DFT (PBEsol) gives Ru6BSi2 [P-62m] an atomic volume of 12.2 A^3/atom.